Calculated properties

[DFT-HSE06] KAuPSe3 (C2/m): shortest Se–X distance (X in the first shell) = 2.133 angstrom, d_max from Se to its first coordination shell = 2.418 angstrom